Simulation summary

Q: What does derived from HSE06 and from r2SCAN's bands fitted to HSE06's (with spin-orbit coupling) give for SnCd₂GeO₆ (R3) (temperature: 300, bands: hse06, carriers: electrons, doping: 19)?
A: The computed band gap with spin-orbit coupling is 3.02 eV.